Task: estimate the DFT (r2SCAN) result for Zn6Au6Sr (space group Immm, no. 71).
Answer: Sr 4d contribution to N(EF) in states per eV per Sr atom 0.47, Au 5d contribution to N(EF) in states per eV per Au atom 0.054 and Zn 3d contribution to N(EF) in states per eV per Zn atom 0.007

Task: estimate the DFT (r2SCAN) result for HfTi2Rh (space group P4/mmm).
Answer: avg. Bader vol. (Hf) 21.7 Å^3, avg. Bader vol. (Ti) 12.2 Å^3 and avg. Bader vol. (Rh) 21.7 Å^3

Q: What does DFT (r2SCAN) give for ruthenium monosilicide (space group Immm, no. 71)?
A: The plasma energy ħω_p is 4.2 eV, the Fermi-surface rms of the electron group velocity is 0.49 ×10⁶ m/s, the electron–phonon coupling-weighted log-average phonon energy ħω_log is 23 meV, the root-mean-square phonon energy ħω_2 weighted by electron–phonon coupling is 26 meV, the EPC constant λ × second moment of the phonon energy ⟨ω²⟩ is 210 meV² and the phonon energy at which the cumulative electron-phonon coupling λ(ω) reaches half its total is 22 meV.

Q: What does DFT (r2SCAN) give for the (100) Sn3Si6C surface (space group Imm2, no. 44) (7.8 Å thick film)?
A: The electron work function is 4.51 eV.

Task: estimate the r2SCAN+rVV10 result for SiC(110) (F-43m) on top of CrSi2(10-10).
Answer: shortest distance across the interface 1.93 angstrom

Q: What does DFT (r2SCAN) give for zinc dinitrate (space group Pa-3, no. 205)?
A: The elastic modulus c11 is 57.8 GPa, the elastic modulus c12 is 45.5 GPa and the elastic modulus c44 is 22.7 GPa.

Task: estimate the DFT (r2SCAN) result for BPSe4 (space group I-4, no. 82).
Answer: highest infrared-active longitudinal optical mode frequency 609 cm^-1

Q: What does DFT (r2SCAN) give for Rb2TcClF5 (space group I4mm)?
A: The energy above the hull (EAH) is 40 meV atom⁻¹, the cohesive energy (E_coh) is 4.13 eV atom⁻¹ and the density is 3.72 g/cm³.

Q: What does r2SCAN+U give for chromium(III) vanadate (space group C2/m, no. 12)?
A: The ΔEf is -2.33 eV atom⁻¹.

Task: estimate the r2SCAN+SOC result for valence-band holes in MgSrB2O5 (space group P21/c, no. 14) (remark: The holes are so heavy that they may hop rather than move in bands, which the calculation assumes).
Answer: Seebeck coefficient S at T = 300 K and doping concentration 1e+18 cm⁻³ 717 μV/K, Seebeck coefficient S at T = 300 K and doping concentration 1e+19 cm⁻³ 519 μV/K, Seebeck coefficient S at T = 300 K and doping concentration 1e+20 cm⁻³ 321 μV/K and Seebeck coefficient S at T = 300 K and doping concentration 1e+21 cm⁻³ 131 μV/K

Task: estimate the r2SCAN+U result for W4Co4Tl5Na2KO20 (space group P1, no. 1).
Answer: modulus of elasticity in shear 11 GPa and Young's modulus of elasticity 30 GPa

Q: What does r2SCAN+rVV10 with HSE06 band edges give for a substitutional Be impurity at the Al site in AlInMgTe4 (space group I-4, no. 82) (at the allowed chemical potentials that minimize its formation energy)?
A: The ΔHf (EF = E_VBM + Eg/2) is 0.43 eV.

Q: What does DFT (r2SCAN) give for melilite-type Be2Pr2GeO7 (T/K = 300)?
A: The κ_lat is 8.0 W/(m K), the lattice thermal conductivity κl in the absence of isotopic disorder is 8.0 W/(m K), the lattice thermal conductivity at a crystallite size of 100 nm is 4.1 W/(m K), the lattice thermal diffusivity is 3.3 mm²/s, the CV per unit volume is 2.43 MJ/(m³ K) and the specific-heat-weighted anharmonic phonon linewidth in percent of frequency is 1.8.

Task: estimate the r2SCAN+SOC result for valence-band holes in palladium diphosphide (space group C2/c, no. 15) (remark: The undoped crystal's own electrons and holes change the coefficient by 10 μV/K or more up to 10¹⁸ per cm³ at 600 K and up to 10¹⁹ at 900 K, and the second set's often at heavier doping and lower temperature too. Those values, of which some even have their sign reversed, hang on the gap, and on giving electrons and holes the same relaxation time. r2SCAN usually makes a gap too narrow. HSE06 gives these bands a gap of 0.99 eV).
Answer: max. power factor/τ (T = 300 K) 27 ×10¹⁰ W/(m K² s), max. power factor/τ (T = 600 K) 66 ×10¹⁰ W/(m K² s) and max. power factor/τ (T = 900 K) 96 ×10¹⁰ W/(m K² s)

Q: What does DFT (r2SCAN) give for Ca2Pd5Ge2 (space group P4/mmm)?
A: The Ca 3d contribution to N(EF) in states per eV per Ca atom is 0.33, the Pd 4d contribution to N(EF) in states per eV per Pd atom is 0.26, the Ge 4s contribution to N(EF) in states per eV per Ge atom is 0.060 and the Ge 4p contribution to N(EF) in states per eV per Ge atom is 0.64.

Q: What does r2SCAN+U give for Y2CoRhO6 (space group P21/c)?
A: The energy separation between the two highest valence bands is 0.00 eV.